[r2SCAN+rVV10] rock-salt SnSb (space group Fm-3m): imaginary part of the interband dielectric function at 0.5 eV = 0.02, imaginary part of the interband dielectric function at 0.75 eV = 15, imaginary part of the interband dielectric function at 1 eV = 85, imaginary part of the interband dielectric function at 1.25 eV = 67, imaginary part of the interband dielectric function at 1.5 eV = 36, imaginary part of the interband dielectric function at 2 eV = 24
[DFT-r2SCAN] HfRh4In3 (space group I4/mmm): imaginary part of the interband dielectric function at 3 eV = 14, imaginary part of the interband dielectric function at 5 eV = 9.8